First-principles data

Compound	Symmetry	Functional	Result
Cd2AlTaO6	P21/c	DFT-r2SCAN	nearest-neighbour Al–O distance 1.92 angstrom; nearest-neighbour Ta–O distance 1.99 angstrom; nearest-neighbour Cd–O distance 2.25 angstrom
Mg3Au8	C2/m	DFT-r2SCAN	minimum Au–Au interatomic distance 2.81 angstrom; nearest-neighbour Mg–Au distance 2.85 angstrom
InPdSr2O6	P2_1/c	DFT-r2SCAN	nearest-neighbour Pd–O distance 1.98 angstrom; nearest-neighbour In–O distance 2.13 angstrom; nearest-neighbour Sr–O distance 2.49 angstrom
GaMn2	I4/mmm	DFT-r2SCAN	nearest-neighbour Mn–Ga distance 2.69 angstrom; minimum Mn–Mn interatomic distance 2.69 angstrom
Ga4Pt6Y	P-6m2	DFT-r2SCAN	nearest-neighbour Pt–Ga distance 2.48 angstrom; nearest-neighbour Y–Pt distance 3.14 angstrom
MgV6O14(OH)2·2H2O	P1	r2SCAN+U	nearest-neighbour O–H distance 0.97 angstrom; nearest-neighbour V–O distance 1.60 angstrom; nearest-neighbour Mg–O distance 2.05 angstrom
Ba3NpS6	R-3c	r2SCAN+rVV10	nearest-neighbour Np–S distance 2.54 angstrom; nearest-neighbour Ba–S distance 3.19 angstrom
PtRu5	P-62m	DFT-r2SCAN	minimum Ru–Ru interatomic distance 2.65 angstrom; nearest-neighbour Ru–Pt distance 2.68 angstrom
TiNa6Br8	R-3m	r2SCAN+U+rVV10	nearest-neighbour Ti–Br distance 2.75 angstrom; nearest-neighbour Na–Br distance 2.93 angstrom
molysite (FeCl3)	R-3	r2SCAN+U+rVV10	nearest-neighbour Fe–Cl distance 2.39 angstrom
AlAg2Pd2Sr	Cmmm	DFT-r2SCAN	nearest-neighbour Ag–Al distance 2.67 angstrom; nearest-neighbour Pd–Al distance 2.67 angstrom; nearest-neighbour Sr–Ag distance 3.08 angstrom
Al3Hf4C6	P6_3/mmc	DFT-r2SCAN	nearest-neighbour Al–C distance 1.91 angstrom; nearest-neighbour Hf–C distance 2.26 angstrom
Ir3Ge7	Im-3m	DFT-r2SCAN	minimum Ge–Ge interatomic distance 2.49 angstrom; nearest-neighbour Ir–Ge distance 2.55 angstrom
La2Ni2Zn	P4/mbm	DFT-r2SCAN	minimum Ni–Ni interatomic distance 2.47 angstrom; nearest-neighbour La–Ni distance 2.85 angstrom; nearest-neighbour Ni–Zn distance 2.95 angstrom
AlNb2TaB8	P6/mmm	DFT-r2SCAN	minimum B–B interatomic distance 1.76 angstrom; nearest-neighbour Al–B distance 2.39 angstrom; nearest-neighbour Nb–B distance 2.41 angstrom; nearest-neighbour Ta–B distance 2.42 angstrom
SnSe	I4mm	r2SCAN+rVV10	nearest-neighbour Sn–Se distance 2.87 angstrom